First-principles data

In2Na2S3Se (C2, no. 5) / HSE06 / conventional cell volume: 444.0 Å³ / number of formula units Z: 2
BiAl3InAs3 (Pm, no. 6) / PBEsol / cell volume V (8 atoms): 209.2 Å³
Ga2ZnAg2S5 (Cm, no. 8) / PBEsol / volume of the conventional unit cell: 411.3 Å³ / number of formula units Z: 2 / volume per atom: 20.57 Å³
Zn4CdMg3O8 (Pm, no. 6) / r2SCAN / unit-cell volume: 197.3 Å³ / number of atoms in the cell: 16
Sn3Mg6Ba2 (P-62m, no. 189) / r2SCAN / volume of the unit cell: 327.5 Å³ / number of formula units Z: 1
AlGaZn3N4 (Cc, no. 9) / PBE+D3(BJ) / cell volume (Z = 4): 511.4 Å³
ZrTiPt (P4/nmm) / HSE06 / unit cell volume: 107.2 Å³ / number of formula units Z: 2
TlPbI3 (Cmcm) / AM05 / cell volume: 810.7 Å³ / number of atoms in the cell: 20